{"compound": "orthorhombic ZrSnSeS3", "space_group": "No. 31", "system": "for T = 300 K", "method": "r²SCAN+rVV10", "κ-weighted median phonon group velocity for transport along the least conductive direction [km s⁻¹]": 1.4, "median lifetime of phonons carrying heat along the worst-conducting direction [ps]": 29}
{"compound": "tetragonal NaReF8", "space_group": "No. 129", "method": "r2SCAN", "shortest Re–F distance [angstrom]": 1.89, "shortest Na–F distance [angstrom]": 2.68}
{"compound": "Cu4CdSi2S7", "space_group": "C2", "method": "GW (G0W0@r²SCAN)", "theoretical minimum direct band gap [eV]": 1.930}
{"compound": "spinel Y2MgS4", "space_group": "No. 227", "system": "S vacancy, growth conditions giving the lowest defect formation energy", "method": "r²SCAN with HSE06 band edges", "remark": "further charges may be stable", "formation energy with the Fermi level at midgap [eV]": 0.15}
{"compound": "orthorhombic Ca5Te4Se", "space_group": "No. 71", "method": "r²SCAN+rVV10", "1D u_rms(Ca) at 0 K [angstrom]": 0.054, "1D u_rms(Te) at 0 K [angstrom]": 0.040, "1D u_rms(Se) at 0 K [angstrom]": 0.046}
{"compound": "trigonal Ba3Bi2TeO9", "space_group": "No. 165", "method": "r2SCAN", "shortest Te–O distance [angstrom]": 1.94, "shortest Bi–O distance [angstrom]": 2.20, "shortest Ba–O distance [angstrom]": 2.70}
{"compound": "VWAs4", "space_group": "Cm", "method": "r2SCAN", "d ln M/d ln V": 3.23, "modulus of hydrostatic compression [GPa]": 138}
{"compound": "orthorhombic Cr7C3", "method": "AM05", "magnetic moment per atom [Bohr magnetons per atom]": 0.00}
{"compound": "tetragonal Ti4CrBi2", "space_group": "No. 140", "method": "r2SCAN", "modulus of rigidity [GPa]": 48.9, "Young's modulus [GPa]": 119, "Poisson's ratio": 0.22, "density [g/cm^3]": 7.77, "modulus of hydrostatic compression [GPa]": 71.5, "universal anisotropy": 0.11}
{"compound": "tetragonal HfVGa", "space_group": "No. 129", "method": "PBEsol", "c-axis resistivity–mean free path product [10⁻¹⁶ Ω m²]": 18.66}
{"compound": "cubic LaYIn2", "space_group": "No. 225", "method": "r2SCAN", "remark": "metallic, and in good metals electrons carry most of the heat", "Pugh's ductility index (B/G)": 2.24, "longitudinal wave speed cL [km s⁻¹]": 3.68, "transverse sound velocity [km s⁻¹]": 1.95, "mean sound speed [km s⁻¹]": 2.18, "TD [K]": 212, "glass limit of κ_lat [W m-1 K-1]": 0.45}
{"compound": "NbNiIn", "space_group": "F-43m", "method": "r2SCAN", "mean vibrational frequency [cm^-1]": 182, "TD derived from the average phonon frequency [K]": 349, "largest phonon band gap [cm^-1]": 0, "vibrational energy at 0 K [meV per atom]": 33.8, "constant-volume specific heat capacity at 298 K [kJ/(kg K)]": 0.262}
{"compound": "L12 ZrAl3", "space_group": "No. 221", "system": "under 6 GPa", "method": "LDA", "theoretical energy band gap [eV]": 0.00, "lab value": "ZrAl3 (tetragonal, I4/mmm) at ambient pressure: band gap 0 eV (a metal, no gap)"}
{"compound": "Ca2Cu2Sn3", "space_group": "Cmcm", "method": "r2SCAN", "mean Bader effective charge QB of Ca [e]": 1.37, "mean Bader effective charge QB of Cu [e]": -0.29, "mean Bader effective charge QB of Sn [e]": -0.72}
{"compound": "Sr3Ag2Sb3", "space_group": "Cmcm", "method": "r²SCAN+rVV10", "silver 4d occupation number per atom": 9.9, "Ag 4d-band center vs. EF (occupied states) [eV]": -5.08, "antimony 5s occupation number per atom": 1.8, "Sb 5s-band center vs. EF (occupied states) [eV]": -9.30, "antimony 5p occupation number per atom": 4.5, "Sb 5p-band center vs. EF (occupied states) [eV]": -2.30}
{"compound": "YAl3N4", "space_group": "Cm", "system": "C on N's site, site 2a at 0.57 0 0.27", "method": "HSE06", "ZPL energy for hole capture by the -1 charge state [eV]": 2.12, "structural relaxation energy after a defect of charge -1 captures a hole [eV]": 0.57, "average phonon energy for hole capture in charge state -1 [meV]": 70, "lower bound to the Huang-Rhys S factor for hole capture at a centre in charge state -1": 8.2, "classical barrier for nonradiative hole capture in charge state -1 [eV]": 1.07, "free-to-bound emission peak (radiative hole capture, initial q = -1) [eV]": 1.55}
{"compound": "ν-DyBO3", "space_group": "P-1", "method": "r2SCAN", "maximum phonon frequency [cm^-1]": 1485, "maximum ωLO(Γ) [cm^-1]": 1485, "mean vibrational frequency [cm^-1]": 506, "TD derived from the average phonon frequency [K]": 971, "largest phonon band gap [cm^-1]": 207, "vibrational energy at 0 K [meV per atom]": 94.1}
{"compound": "rhombohedral BaMg2(AsO4)2", "space_group": "No. 148", "method": "GW (G0W0@r²SCAN)", "theoretical energy band gap [eV]": 7.08}
{"compound": "V2Se3", "space_group": "C2/m", "method": "rVV10", "remark": "doubtful: the average over energy may be far from the value at the Fermi level itself, and can even change the other way", "density of states within about 0.2 eV of the Fermi energy [states/eV per atom]": 0.471}
{"compound": "orthorhombic K3Pt2O4", "space_group": "No. 63", "system": "(1 1 0) facet, 2 K termination above KO2", "method": "r2SCAN", "surface formation energy [J/m^2]": 0.40}
{"compound": "monoclinic C15H14BrN3O4", "space_group": "No. 4", "method": "HSE06", "theoretical smallest valence-to-conduction band separation at the same k-point [eV]": 3.36, "theoretical electronic band gap Eg with SOC included [eV]": 3.23, "theoretical SOC-corrected minimum direct gap [eV]": 3.24}
{"compound": "hexagonal ScTiNi4Al2", "space_group": "No. 187", "method": "SevenNet-l3i5 (machine-learned potential)", "mean atomic volume [Å³ per atom]": 13.9}
{"compound": "hexagonal Ti3Nb2Ge3", "space_group": "No. 193", "method": "r2SCAN", "magnetic moment per atom [Bohr magnetons per atom]": 0.00}
{"compound": "rhombohedral perovskite LaCuO3", "method": "r2SCAN", "% change in a per 1% change in cell volume": 0.35, "percent change in lattice parameter c per 1% change in volume": 0.30}
{"compound": "Zn5Se4S", "space_group": "R3m", "system": "neutral Zn vacancy, site 3a at 0 0 0.2, Zn-rich", "method": "r2SCAN", "formation energy of the unrelaxed defect [eV]": 3.87, "change in total magnetic moment [μ_B]": 0.0}
{"compound": "amorphous InGaZnO4", "system": "Cu on In's site, mean over sites", "method": "HSE06", "remark": "this method missed its lab check; a learned potential made the glass; only 1 of 6 sites gave a value", "Et − EV, vertical transition +1 → 0 [eV]": 3.18, "E_CBM − ε_vert(+1→0) [eV]": -0.48, "Et − EV, vertical transition -1 → -2 [eV]": 4.02, "E_CBM − ε_vert(-1→-2) [eV]": -1.52}
{"compound": "triclinic Sr4Co3C5", "space_group": "No. 2", "method": "r2SCAN", "mean Bader effective charge QB of Sr [e]": 1.40, "mean Bader effective charge QB of Co [e]": -0.13, "mean Bader effective charge QB of C [e]": -1.04}
{"compound": "C16H16Se4", "space_group": "P21/c", "method": "r²SCAN+rVV10", "mean Bader effective charge QB of Se [e]": 0.43}
{"compound": "InBr3", "space_group": "R-3", "system": "Se on Br's site, in the growth that favours it most", "method": "r²SCAN+rVV10 with HSE06 band edges", "formation energy with the Fermi level at midgap [eV]": 1.37}
{"compound": "Pm-3m LaMg(100) on Pm-3m RbCaF3(100)", "method": "r²SCAN+rVV10", "shortest distance across the interface [angstrom]": 2.63, "interface dipole Δ [eV]": 2.45}
{"compound": "La2PbI2", "space_group": "R-3m", "system": "sheet, 1 layer", "method": "r²SCAN+rVV10+SOC", "cleaving energy [J/m^2]": 0.20}
{"compound": "Hf(CN2)2", "space_group": "R-3", "method": "r2SCAN", "modulus of rigidity [GPa]": 18, "Young's modulus [GPa]": 48}